DFT results

- orthorhombic Co2TiAg intermetallic in Pmm2: MACE-MPA-0 (machine-learned potential) unit cell volume 56.35 Å³, number of atoms in the cell 4, volume per atom 14.09 Å³
- LaScF6 in P-3m1: GGA-PBE unit cell volume 122.0 Å³, number of atoms in the cell 8
- trigonal Ge2Sc2Te5 in P-3m1: LDA unit cell volume (Z = 1) 244.2 Å³
- HfPt2S5Se in P3m1: rVV10 unit cell volume (Z = 1) 186.9 Å³
- YScP2 in P4/mmm: MACE-MPA-0 (machine-learned potential) unit cell volume 83.95 Å³, number of formula units Z 1
- AsTe2 in C2/m: HSE unit cell volume 345.7 Å³, number of formula units Z 4
- rhombohedral CdSb2PbO6 in R3: SCAN+rVV10 unit cell volume (hexagonal axes) 470.5 Å³, number of formula units Z 3
- Sc2OS2 in P4/nmm: r²SCAN unit cell volume 172.7 Å³, number of atoms in the cell 10
- cubic AlB3P4 in P-43m: r²SCAN unit cell volume (Z = 1) 110.8 Å³, volume per atom 13.85 Å³
- monoclinic ordered GaP0.5As0.5 in Pm: GGA-PBEsol unit cell volume 255.9 Å³, number of atoms in the cell 12
- 2H-CuAlO2 in P63/mmc: GGA-PBE unit cell volume 82.77 Å³, number of atoms in the cell 8, volume per atom 10.35 Å³
- tetragonal LaCoBN in P4/nmm: r²SCAN unit cell volume (Z = 2) 102.1 Å³, volume per atom 12.76 Å³
- orthorhombic strontium iridium platinum carbide (Sr2IrPtC2) in Pmmm: MACE-MPA-0 (machine-learned potential) unit cell volume (6 atoms) 123.5 Å³, volume per atom 20.58 Å³
- monoclinic barium strontium hafnium oxide (BaSrHf2O6) in Pm: LDA unit cell volume 192.0 Å³, number of formula units Z 1
- half-Heusler LuPtBi in F-43m: GGA-PBEsol unit cell volume 285.1 Å³, number of formula units Z 4, volume per atom 23.76 Å³
- tetragonal Lu2IrAu intermetallic in P4/mmm: r2SCAN+rVV10 unit cell volume 79.00 Å³, number of atoms in the cell 4
- tetragonal titanium tantalum silicide (TiTaSi) in P4/nmm: r²SCAN unit cell volume 99.11 Å³, number of formula units Z 2, volume per atom 16.52 Å³
- C16 Zr2Ni: r2SCAN0 unit cell volume 223.0 Å³, number of formula units Z 4, volume per atom 18.58 Å³
- monoclinic Ag2ZnSnS3Te in Cm: HSE unit cell volume 403.5 Å³, number of formula units Z 2
- Cu6As2O6SeS in R3: HSE (remark: doubtful: it relaxed to a cell whose proportions differ from the given one's by over 8%) unit cell volume (hexagonal axes) 829.0 Å³, number of atoms in the cell 48, volume per atom 17.27 Å³
- orthorhombic scandium iridium hydride (ScIrH3) in Cmcm: r²SCAN unit cell volume (Z = 4) 176.8 Å³
- tetragonal Hf3TeSe in I4mm: GGA-PBEsol unit cell volume (10 atoms) 218.6 Å³
- A15 V3Pd: HSE unit cell volume (8 atoms) 107.7 Å³
- hexagonal Ag3Au3Sn2 intermetallic in P-6m2: GGA-PBEsol unit cell volume 147.3 Å³, number of atoms in the cell 8
- hexagonal KEuP3O9 in P-6c2: r²SCAN unit cell volume (Z = 2) 445.5 Å³, volume per atom 15.91 Å³
- rhombohedral Sr2BN2H in R-3m: HSE unit cell volume (hexagonal axes) 336.7 Å³, number of formula units Z 3
- cubic TiRhCuAl intermetallic in F-43m: r²SCAN unit cell volume 221.1 Å³, number of atoms in the cell 16
- face-centered cubic Pt: MS2 unit cell volume (4 atoms) 59.70 Å³
- orthorhombic CaSn intermetallic in Cmcm: r²SCAN unit cell volume 242.6 Å³, number of atoms in the cell 8
- cubic MgNbNi2 intermetallic in Fm-3m: AM05 unit cell volume (Z = 4) 220.1 Å³
- trigonal PbAs2O6 in P-31m: r²SCAN unit cell volume 114.6 Å³, number of formula units Z 1, volume per atom 12.73 Å³
- orthorhombic NiPd3Cu2Sn2 intermetallic in Pmmm: GGA-PBEsol unit cell volume (16 atoms) 232.8 Å³